Within r²SCAN, Hg4 S3 Se1 (space group R3m, rhombohedral) is found to have a unit cell volume (hexagonal axes) of 645.4 Å³ and a number of formula units Z of 3.

Within r²SCAN, O24 Ti7 Zr5 (space group Pc, monoclinic) is found to have a cell volume V of 772.6 Å³ and a number of atoms in the cell of 72.

Within r²SCAN, Hf1 Pt1 Si1 (space group Pnma, orthorhombic) is found to have a volume of the conventional unit cell (Z = 4) of 192.0 Å³.

Within GGA-PBE, C1 Ce1 Si2 Zr2 (space group P4/mmm, tetragonal) is found to have a volume of the unit cell (6 atoms) of 115.7 Å³ and a volume per atom of 19.28 Å³.

Mo2 Nb1 (space group P-3m1, trigonal) was studied in PET-OMAD-S (machine-learned potential), where its volume of the conventional unit cell equals 47.87 Å³ and its number of atoms in the cell equals 3.

Within GGA-PBE, In3Ga2P3As2 (space group Imm2) is found to have a unit cell volume (20 atoms) of 506.0 Å³.

Within r²SCAN, Al3 Ta2 (space group Fdd2, orthorhombic) is found to have a conventional cell volume of 640.4 Å³ and a number of formula units Z of 8.

Bi2 Mg2 O7 (space group C2/m, monoclinic) was studied in MACE-MPA-0 (machine-learned potential), where its unit-cell volume (Z = 2) equals 343.6 Å³.

Fe1 Ru1 (space group Cmmm, orthorhombic) was studied in GGA-PBE, where its cell volume equals 52.88 Å³ and its number of formula units Z equals 2.

Within GGA-PBEsol, F2 Fe1 O2 Sb1 (space group C2/c, monoclinic) is found to have a unit-cell volume (24 atoms) of 315.2 Å³.

Within GGA-PBE, silver dimolybdate (Ag2Mo2O7) (space group P-1, triclinic) (remark: it relaxed far from the starting structure) is found to have a conventional cell volume of 320.1 Å³ and a number of atoms in the cell of 22.

Within r²SCAN, BeZn2SeTe2 (space group Imm2) is found to have a cell volume of 293.6 Å³, a number of formula units Z of 2 and a volume per atom of 24.47 Å³.